formula & symmetry & case & theory & remark & result & expt. \\
\hline
Na3HoSi2O7 & P6_3/m, no. 176 & - & r2SCAN meta-GGA & 4f levels left out & energy above hull (E_hull) 11 meV per atom; crystallographic density Dx 3.83 g/cm3 & - \\
GaAlNAs & P222_1, no. 17 & (110)-oriented surface, film thickness 3.6 Å & DFT-LDA & doubtful: it includes the strain energy of another functional's geometry & surface energy γ 0.35 J m-2 & - \\
Ce2Ni2Zn & Immm & - & r2SCAN meta-GGA & - & crystallographic density Dx 8.24 g/cm3 & - \\
Ca6Sn2NF & Fm-3m, no. 225 & - & AMSET without the carriers' screening of phonons (r²SCAN's bands fitted to HSE06's, with spin-orbit coupling) & - & hole mobility at 600 K (AMSET) 126 cm² V⁻¹ s⁻¹; maximum p-type power factor at 600 K from AMSET 15.7 μW/(cm K²); AMSET-predicted Seebeck coefficient α at nh = 10¹⁹ cm⁻³ and T = 600 K 255 μV/K; maximum p-type thermoelectric figure of merit at 600 K (assumed κL) 0.59; μh (AMSET, 600 K, second-best axis) 126 cm² V⁻¹ s⁻¹; hole POP scattering rate at 600 K (undoped crystal) 69.9 per ps & - \\
Rb2PrUS4 & P2/m & - & r²SCAN+rVV10 & 4f levels left out & M_tot (excl. 4f) 3 μB per formula unit; magnetization excluding 4f moments 0.15 T; degree of spin polarisation at the Fermi energy in per cent (4f moments omitted) 99 & - \\
amorphous zinc magnesium gallium indium oxide (Mg/(Zn+Mg+Ga+In) = 0.17, Ga/(Zn+Mg+Ga+In) = 0.16, In/(Zn+Mg+Ga+In) = 0.1) & - & - & r²SCAN+rVV10 & a learned potential made the glass & dens. 5.254 g/cm3; tensile modulus 103.469 GPa; ⟨CN_cation⟩ 4.423; average nearest-neighbor bond length 1.997 Å; formation energy -1.864 eV atom⁻¹ & - \\
tetragonal TiAl(110)/chalcopyrite CuAlTe2(110) interface & - & - & r²SCAN+rVV10 with HSE06 band edges & this method failed a lab check: a barrier's change between two metals on one substrate & φBn 1.18 eV; φBp 0.930 eV & - \\
γ-MgH2 & Pbcn & - & r2SCAN meta-GGA & - & energy above hull (E_hull) 0.0 meV per atom; atomisation energy per atom 2.39 eV atom⁻¹; crystallographic density Dx 1.47 g/cm3 & MgH2 (P42/mnm): cohesive energy 658.3 kJ/mol, or 2.274 eV per atom (enthalpy of atomisation at 298 K); MgH2 (rutile, P42/mnm): density 1.419 g/cm³ (X-ray) \\